| Formula | Symmetry | Theory | Result |
|---|---|---|---|
| BiPTe3 | R3m | HSE06+D3 | unit-cell volume (hexagonal axes) 439.8 Å³; number of atoms in the cell 15 |
| AgF4NaNi | I4mm | SevenNet-0 (machine-learned potential) | unit-cell volume (14 atoms) 194.0 Å³; volume per atom 13.86 Å³ |
| Co2Ni3Si10 | I4/mmm | LAK | unit-cell volume (30 atoms) 387.2 Å³ |
| Co4Ga2MoZr | P4/mmm | DFT-r2SCAN | unit-cell volume 105.3 Å³; number of formula units Z 1 |
| RuIr3Ni2 | P3m1 | DFT-PBE | unit-cell volume (6 atoms) 80.28 Å³ |
| PbS4Sn2Zn | P2/m | DFT-r2SCAN | unit-cell volume (Z = 1) 184.6 Å³ |
| Co8Si | I4/mmm | DFT-r2SCAN | unit-cell volume 195.5 Å³; number of formula units Z 2 |
| CoPTe | P213 | DFT-r2SCAN | unit-cell volume (Z = 4) 198.1 Å³ |
| Pb3Se4Sn | R-3m | DFT-HSE06 | unit-cell volume (hexagonal axes, Z = 3) 691.4 Å³ |
| Sr4ZrRu3O12 | P21/c | DFT-r2SCAN | unit-cell volume (Z = 2) 502.8 Å³; volume per atom 12.57 Å³ |
| C4SZr8 | P-4m2 | DFT-PBEsol | unit-cell volume 214.8 Å³; number of atoms in the cell 13 |
| ScInN2 | Cmmm | rev-vdW-DF2 | unit-cell volume 294.3 Å³; number of formula units Z 6 |